Simulation summary

Cd1 Mg2 Te5 Zn2 (R3m) was studied in LDA, where its unit cell volume (hexagonal axes, 30 atoms) equals 911.5 Å³. Ge3 Ni4 Sn5 (P4̄3m) was studied in HSE06, where its conventional cell volume equals 218.7 Å³ and its number of formula units Z equals 1. Within PBEsol, Bi2 O4 Zn1 (C2/m) is found to have a volume of the conventional unit cell (Z = 2) of 207.4 Å³. Within r²SCAN+rVV10, Cu1 Te1 Y2 (Cmcm) is found to have a cell volume of 404.6 Å³ and a number of formula units Z of 4. Within LDA, Ge3 Si1 (P3m1) is found to have a unit cell volume of 169.3 Å³ and a number of formula units Z of 2. Within B3LYP, tetragonal sodium tetrathioantimonate is found to have a volume of the conventional unit cell (Z = 2) of 434.4 Å³ and a volume per atom of 27.15 Å³. Within PBEsol, MgCdZnTe3 (P63mc) is found to have a cell volume V (12 atoms) of 381.9 Å³. Cd1 Hg1 S1 Se1 (Cm) was studied in Stillinger-Weber (force field), where its cell volume equals 422.7 Å³, its number of formula units Z equals 4 and its volume per atom equals 26.42 Å³. Within SCAN+rVV10, CsNaCdS2 (I-4m2) is found to have a unit-cell volume of 272.5 Å³ and a number of formula units Z of 2. As1 Au1 K2 (Cmcm) was studied in HSE06, where its unit cell volume equals 482.1 Å³ and its number of atoms in the cell equals 16. C6 Nb1 Si4 W1 (P3m1) was studied in r2SCAN, where its volume of the unit cell (12 atoms) equals 137.0 Å³. Co2AlPb2 (P-3m1) was studied in LDA, where its conventional cell volume (Z = 1) equals 90.60 Å³. tetragonal CsAuI3 (I4/mmm) was studied in PBE, where its volume of the conventional unit cell (20 atoms) equals 895.1 Å³. Within HSE06, Hf5Mn4Cu (P4/mmm) (remark: doubtful: the run may have ended in a false, metastable or unconverged electronic or spin state) is found to have a cell volume V of 176.1 Å³ and a number of atoms in the cell of 10. Within PET-MAD-S 1.6 (machine-learned potential), Ra2YBiO6 (C2/m) is found to have a unit cell volume (20 atoms) of 332.0 Å³ and a volume per atom of 16.60 Å³. Within LDA, cesium silicofluoride (Cs₂SiF₆) (Fm3̄m) is found to have a unit cell volume (36 atoms) of 640.6 Å³. Within PET-OMat-S (machine-learned potential), rutile vanadium(IV) oxide (remark: doubtful: it relaxed to a cell whose proportions differ from the given one's by over 8%) is found to have a cell volume (6 atoms) of 61.82 Å³. Co2 Mn3 Ni2 Pt1 (Fmm2) was studied in PBEsol (remark: doubtful), where its volume of the conventional unit cell equals 366.6 Å³ and its number of atoms in the cell equals 32. Within r2SCAN, Cu1 Pd3 Zn2 (Cmmm) is found to have a conventional cell volume of 327.1 Å³ and a number of formula units Z of 4. Within HSE06, Ag2 Ni2 Zn1 (I4/mmm) is found to have a unit cell volume of 138.3 Å³, a number of atoms in the cell of 10 and a volume per atom of 13.83 Å³. Within r²SCAN+U+rVV10, MnNbOF₅·4H₂O (P2₁) is found to have a unit cell volume (Z = 2) of 396.8 Å³. Within PBEsol, barium sulphate (BaSO₄) (Pnma) is found to have a unit cell volume of 342.0 Å³, a number of atoms in the cell of 24 and a volume per atom of 14.25 Å³. defect chalcopyrite cadmium aluminum selenide (I4̄) was studied in PBEsol, where its cell volume (14 atoms) equals 354.1 Å³ and its volume per atom equals 25.30 Å³. Ag2ClI (R-3m) was studied in GFN1-xTB (tight binding), where its unit-cell volume (hexagonal axes) equals 302.6 Å³ and its number of formula units Z equals 3.